Calculated properties

[r2SCAN+rVV10] ScTe3 [P21/m]: formation energy = -0.80 eV/atom
[DFT-PBEsol] TiAg2 [Cmcm] (remark: not the ground state): magnetic moment = 0.19 μB/atom